PdCoSc2C (space group P4/mmm, #123)
functional: r2SCAN + spin-orbit coupling
orbital moment of Co for c-axis magnetisation: 0.048 μB

PtCoFeTa (space group Pmmm, #47)
functional: r2SCAN + spin-orbit coupling
m_orb(Ta) for M ∥ b: -0.034 μB
m_orb(Fe) for M ∥ b: 0.070 μB
Ta orbital moment for magnetization along the a axis: -0.040 μB